Calculated properties

Formula, Space group, Functional, Resistivity–mean free path product along the worst axis [×10⁻¹⁶ Ω m²]
CrIrTe₄, C2/m, r²SCAN+rVV10, 50.3
GeLa₄Se₃, I4/mmm, r²SCAN+rVV10, 25.4